Simulation summary

## tetragonal Ba₁₁CdTe₄O₂₄ [I4₁/a]
r²SCAN+rVV10 results
volume per atom: 16 Å³/atom

## orthorhombic PdPtCdSn [Cmcm]
PBEsol results
volume per atom: 18 Å³/atom

## tetragonal Ag₃GeS₄ [I4̄2m]
LDA results
volume per atom: 21 Å³/atom

## tetragonal Nb₅Ir₄Pd [P4/mmm], under uniaxial strain of +2% in the [001] direction
r2SCAN results
volume per atom: 16 Å³/atom